{"compound": "cubic Mg3P2", "system": "P-site C (C_P), Wyckoff position 8a (0, 0, 0)", "method": "r2SCAN with HSE06 band edges", "remark": "further charges may be stable", "transition level above valence band (0/-1) [eV]": 0.54, "transition level below conduction band (0/-1) [eV]": 1.71}
{"compound": "chalcopyrite GaInP2", "system": "holes", "method": "HSE06 with spin–orbit coupling", "highest power factor over relaxation time (with a coefficient of at least 100 microvolt per K, 300 K) [×10¹⁰ W/(m K² s)]": 13}
{"compound": "SrLaGaO4", "space_group": "P212121", "method": "r²SCAN", "bulk modulus [GPa]": 103}
{"compound": "TlBiTe2", "space_group": "R-3m", "system": "interstitial Bi, in the growth that favours it most", "method": "r2SCAN+rVV10 with HSE06 band edges", "remark": "further charges may be stable", "formation energy with Fermi level in mid gap [eV]": 1.96}